Calculated properties

[r2SCAN] Au2K6ORb2 in P-31m: daylight through a 10 nm film = 90 %, width of hyperbolic range = 0.00 eV, mean interband ε2 from 800 to 2500 nm = 8.9